DFT results

We ran hybrid DFT (HSE06) on RuCuP in F-43m and found that its cell volume V (12 atoms) is 159.5 Å³.
We ran DFT (PBEsol) on In4AlP2Sb3 in C2 and found that its unit cell volume is 465.7 Å³ and its number of atoms in the cell is 20.
We ran rev-vdW-DF2 on Mg4AlGa3S10 in Cm and found that its volume of the conventional unit cell is 722.9 Å³ and its number of formula units Z is 2.
When Ta2O5 in Cmmm is calculated with PET-MAD-S 1.6 (machine-learned potential), the unit cell volume (14 atoms) is 193.0 Å³.
We ran PET-OMAD-S (machine-learned potential) on Cu2ZnGeS2Te2 in P1 and found that its volume of the unit cell is 176.3 Å³ and its number of formula units Z is 1.
We ran hybrid DFT (HSE06) on BaSr2PbSb2O in I4mm and found that its conventional cell volume (14 atoms) is 434.9 Å³.
When Zr2N in P4_2/mnm is calculated with DFT (PBEsol), the conventional cell volume is 94.33 Å³ and the number of atoms in the cell is 6.
When LiPt3 in Pm-3m is calculated with DFT (r2SCAN), the unit-cell volume is 57.08 Å³, the number of formula units Z is 1 and the volume per atom is 14.27 Å³.
We ran DFT (r2SCAN) on SrRu2Te5 in Cmcm and found that its cell volume is 884.5 Å³ and its number of atoms in the cell is 32.
We ran r²SCAN+rVV10 on FeMnCo2Ni8 in P-31m and found that its unit-cell volume is 129.2 Å³, its number of formula units Z is 1 and its volume per atom is 10.77 Å³.
When Ti4MnRu5 in P4/mmm is calculated with DFT (r2SCAN), the unit-cell volume is 143.1 Å³ and the number of atoms in the cell is 10.
When galena (PbS) is calculated with MACE-MPA-0 (machine-learned potential), the cell volume V (Z = 4) is 218.1 Å³ and the volume per atom is 27.26 Å³.
When Y3MgAgAu2Ga2 in Amm2 is calculated with DFT (r2SCAN), the volume of the conventional unit cell is 384.8 Å³ and the number of atoms in the cell is 18.
When BeCdGe2As4 in I-42m is calculated with DFT (r2SCAN), the unit cell volume is 357.2 Å³, the number of formula units Z is 2 and the volume per atom is 22.32 Å³.
When Ti2MnAu in P4/mmm is calculated with DFT (r2SCAN), the volume of the conventional unit cell is 64.96 Å³ and the number of atoms in the cell is 4.
When Cs2PdS in Cmcm is calculated with DFT (r2SCAN), the conventional cell volume (Z = 4) is 500.8 Å³.
We ran DFT (r2SCAN) on ZrOsSi in Ima2 and found that its cell volume is 572.0 Å³ and its number of atoms in the cell is 36.
We ran PET-OMat-S (machine-learned potential) on Ti4CuGaN2 in P-6m2 and found that its volume of the conventional unit cell (8 atoms) is 103.1 Å³ and its volume per atom is 12.88 Å³.
We ran DFT-LDA on Ba2ZrTiO6 in P4/mmm and found that its volume of the unit cell is 132.8 Å³ and its number of formula units Z is 1.
When Mn2Rh3As in P-3m1 is calculated with PET-OMat-S (machine-learned potential), the unit cell volume (6 atoms) is 85.56 Å³ and the volume per atom is 14.26 Å³.
We ran r²SCAN+SOC on Ti2Pt3Zn2 in R-3m and found that its unit cell volume (hexagonal axes) is 337.4 Å³ and its number of atoms in the cell is 21.
When SnGe2SiS5 in Cm is calculated with DFT (PBE), the unit cell volume is 403.4 Å³ and the number of formula units Z is 2.
We ran DFT-LDA on PbF2 in Fm-3m and found that its unit cell volume is 196.3 Å³ and its number of formula units Z is 4.
When Ca2Rh2Zn in Immm is calculated with hybrid DFT (HSE06), the unit cell volume is 202.3 Å³, the number of formula units Z is 2 and the volume per atom is 20.23 Å³.
We ran LAK on cubic Sc2O3 in Ia-3 and found that its conventional cell volume is 971.2 Å³, its number of formula units Z is 16 and its volume per atom is 12.14 Å³.
When TaW7 in P4/mmm is calculated with DFT (r2SCAN), the unit cell volume (8 atoms) is 129.0 Å³.
When PrCoBN in P4/nmm is calculated with DFT (r2SCAN), the unit cell volume is 99.60 Å³, the number of atoms in the cell is 8 and the volume per atom is 12.45 Å³.
We ran hybrid DFT (HSE06) on Mg2Pd3In in R-3m and found that its unit cell volume (hexagonal axes, Z = 3) is 329.2 Å³ and its volume per atom is 18.29 Å³.
When Nb2B3 in Cmcm is calculated with SevenNet-l3i5 (machine-learned potential), the cell volume V (Z = 4) is 204.7 Å³.
We ran DFT (PBEsol) on B2AsN in P-4m2 and found that its unit-cell volume is 37.68 Å³, its number of atoms in the cell is 4 and its volume per atom is 9.419 Å³.
We ran rev-vdW-DF2 on LiAuTaCl6 in R3 and found that its unit cell volume (hexagonal axes) is 622.1 Å³, its number of formula units Z is 3 and its volume per atom is 23.04 Å³.
We ran r²SCAN+rVV10 on RbGeCl3 in Pc and found that its unit cell volume (20 atoms) is 599.6 Å³ and its volume per atom is 29.98 Å³.